Computed values

1. N20 O7 Zr24 (P-31m): r²SCAN volume of the conventional unit cell (Z = 1) 618.6 Å³
2. SrCaTiFeO6 (F-43m): PBE unit-cell volume (40 atoms) 450.7 Å³
3. MgCo3O4 (P3m1): PET-OMat-S (machine-learned potential) cell volume V (Z = 1) 98.26 Å³
4. Co3 Ru3 Ti1 W1 (P-4m2): r²SCAN cell volume V (8 atoms) 101.7 Å³
5. At4 La4 S1 Se3 (Cm): PET-MAD-S 1.6+D3(BJ) (machine-learned potential) cell volume (24 atoms) 911.7 Å³, volume per atom 37.99 Å³
6. Hf1 Mo1 N2 (P-6m2): MACE-MPA-0 (machine-learned potential) cell volume V 44.14 Å³, number of atoms in the cell 4
7. C6H9FO4 (P2_12_12_1): rVV10 conventional cell volume (Z = 4) 689.6 Å³, volume per atom 8.620 Å³
8. Se4 Th1 Y1 (P4mm): optB86b-vdW unit cell volume 144.1 Å³, number of atoms in the cell 6, volume per atom 24.01 Å³
9. Ag8 Al5 F28 K2 Mn1 (P2/m): r2SCAN+rVV10 cell volume 556.6 Å³, number of atoms in the cell 44
10. TaVIr2O8 (Immm): r²SCAN cell volume V 259.2 Å³, number of atoms in the cell 24
11. In6 Ir3 Te1 (Fmm2): r²SCAN unit cell volume (Z = 8) 1682 Å³, volume per atom 21.03 Å³
12. C6 N6 Na2 Os1 Zn1 (Fm-3m): MACE-MPA-0 (machine-learned potential) volume of the unit cell 1209 Å³, number of atoms in the cell 64, volume per atom 18.89 Å³
13. NaFeO2 (P63/mmc): r2SCAN+rVV10 unit cell volume 83.92 Å³, number of atoms in the cell 8
14. F6 K2 Sn1 (P-3m1): MACE-MPA-0 (machine-learned potential) unit cell volume 150.7 Å³, number of formula units Z 1
15. F2 Mn1 O1 (P2_1/c): r²SCAN cell volume V 204.0 Å³, number of atoms in the cell 16
16. Ba1 F4 Sr1 (P4/mmm): SCAN unit cell volume 106.9 Å³, number of formula units Z 1
17. Hf1 Rh1 (P2_1/m): PET-OMat-S (machine-learned potential) cell volume (Z = 2) 71.12 Å³
18. Cu11 La12 Sb16 (P-4): r²SCAN cell volume 964.9 Å³, number of formula units Z 1
19. N2 Na4 Os1 S1 (P4/mmm): MACE-MPA-0 (machine-learned potential) unit cell volume 137.4 Å³, number of atoms in the cell 8, volume per atom 17.18 Å³
20. Cd6 S2 Se1 Te3 (Cm): Stillinger-Weber (force field) unit cell volume 711.4 Å³, number of formula units Z 2, volume per atom 29.64 Å³
21. Lu2 O4 Zn1 (Fd-3m): PET-OMat-S+D3(BJ) (machine-learned potential) unit cell volume 747.4 Å³, number of formula units Z 8
22. Cu1 Ga1 S3 Si3 Zn1 (C2/m): r2SCAN+rVV10 cell volume V (72 atoms) 1390 Å³, volume per atom 19.30 Å³
23. Ba1 Mg1 Te4 (P2_1/c): PBEsol volume of the conventional unit cell (12 atoms) 432.9 Å³
24. Co1 Ge2 Ru1 Sr1 (I-4m2): AM05 volume of the unit cell (10 atoms) 178.8 Å³